Simulation summary

r2SCAN+rVV10, with independent particles gives La2Rh3Bi2 (I213) a film extinction coefficient at 365 nm of 2.37 and a 365 nm refractive index (RI) of the film of 2.87.